## Ge(PO₄)F [Pnma, #62], absolute temperature 300 K
r2SCAN results
median free path (heat carriers): 33 nm
median speed (heat carriers): 3.6 km/s
median lifetime (heat carriers): 7.8 ps

## CrAu₆Ga [Fmmm, #69]
r2SCAN results
electrons per atom (filled shells, Cr 3d): 5.0
band centre from the Fermi level (filled shells, Cr 3d): -1.77 eV
electrons per atom (filled shells, Au 5d): 9.7
band centre from the Fermi level (filled shells, Au 5d): -4.66 eV
electrons per atom (filled shells, Ga 4s): 1.4
band centre from the Fermi level (filled shells, Ga 4s): -6.95 eV

## Rb₂PbPuBr₈ [P2/m, #10]
r²SCAN+rVV10 results
mean electron effective mass: 26.00 electron masses

## C₁₀H₈CdCl₂N₂(021) [Pban, #50], a half layer of H termination above 2 C, from the bulk band edges
r²SCAN+rVV10 results
surface electron affinity: 3.69 eV

## Rh₅Zn₄In [P4/mmm, #123]
r2SCAN results
interband ε2 (0.5 eV): 38
interband ε2 (0.75 eV): 18
interband ε2 (1 eV): 13
interband ε2 (1.25 eV): 11
interband ε2 (1.5 eV): 12
interband ε2 (2 eV): 16

## Zn₃In₂Ga₄ [Fmmm, #69]
r2SCAN results
permittivity at 633 nm (ε1): -47
permittivity at 633 nm (ε2): 25

## Ba2CuGa3Sn4 [P-4m2]
r2SCAN results
unscreened plasma energy of free electrons: 4.65 eV
least unscreened plasma energy over polarisations: 1.51 eV
lowest plasmon: 11.63 eV
plasmonic quality −ε1/ε2 at 633 nm: 0.03
sunlight absorbed by an opaque piece: 39 %
daylight through a 10 nm film: 19 %

## TaN₂H₂ [R3m, #160]
r²SCAN+rVV10 results
barrier to sliding: 4.80 meV/Å²
barrier to sliding, at the harder gap if there are two: 4.80 meV/Å²

## Mg₆GeO₈ [Fm-3m, #225]
r2SCAN results
electron Frohlich coupling: 1.68
electron polaron binding: 151 meV
electron polaron mass: 0.52 m_e
hole Frohlich coupling: 5.27
hole polaron binding: 500 meV
mean longitudinal polar phonon: 88 meV

## hexagonal GeSb₄Te₇ [P-3m1, #164], conduction-band electrons
HSE06 + spin-orbit coupling results
Seebeck coefficient at 900 K (doping 1e+18 per cm³): 45 μV/K
Seebeck coefficient at 900 K (doping 1e+19 per cm³): -63 μV/K

## nordenskiöldine (CaSn(BO₃)₂), (01-12)-oriented surface, a half layer of O termination above B, O, a half layer of O and CaSn
r2SCAN results
outer atoms move out from slab middle (O): -1.86 Å

## NiSnOS [P-1, #2]
r2SCAN results
bulk over shear modulus: 1.47
longitudinal sound speed: 3.56 km/s
transverse sound speed: 2.13 km/s
mean sound speed: 2.35 km/s
Debye temperature: 274 K
minimum lattice thermal conductivity: 0.66 W/(m K)

## Fe2SnBr8 [C2/m]
HSE06 results
computed band gap: 1.91 eV

## WAu₅ [P-62m, #189]
vdW-DF results
volume: 18.6 Å³ per atom

## PdP2O6 [C2/c], Pd vacancy
HSE06 results
remark: The perfect crystal gains by a distortion that a defect or a carrier set off in another calculation, so it is probably unstable at 0 K, and these numbers are for the undistorted form
transition level above valence band (0/-1): 1.25 eV
transition level below conduction band (0/-1): 2.65 eV
transition level above valence band (-1/-2): 1.31 eV
transition level below conduction band (-1/-2): 2.59 eV

## ZnSi₅P [P-3m1, #164]
r²SCAN+rVV10 results
volume: 19.7 Å³ per atom

## BaAg₂SnSe₄ [I222, #23], Sn_{Ba}, in the growth limit that most favours this defect
r²SCAN+rVV10 with HSE06 band edges results
remark: further charges may be stable
formation energy with Fermi level in mid gap: 0.77 eV

## VWO₄ [P-1, #2]
r²SCAN+U results
mean phonon frequency (V): 287 cm-1
mean phonon frequency (W): 183 cm-1
mean phonon frequency (O): 460 cm-1

## BaMnAgP [P4/nmm, #129]
r²SCAN + spin-orbit coupling results
magnetic anisotropy energy: 0.090 meV per magnetic atom

## Y₃Pt₃InSb₂ [Imm2, #44]
r2SCAN results
volume: 24.1 Å³ per atom

## V₂MoNi [P4/mmm, #123]
r2SCAN results
formation energy: -0.09 eV per atom

## Mg₈Sn₇BAs₁₆ [I-4, #82]
HSEsol results
computed band gap: 0.00 eV

## La₂YRh₄Ge₃ [P-4m2, #115]
r2SCAN results
volume: 19.8 Å³ per atom

## Pt₂Pd₂Sn, (100)-oriented film, thickness ≈ 9 Å, indexed as {100} in the underlying tetragonal cell, Co substituted for the outermost Pd
r2SCAN results
density of states within about 0.2 eV of the Fermi level: 0.587 states/eV per atom
spin polarisation near the Fermi level: -23.99 %
largest spin moment on one atom: 2.188 μB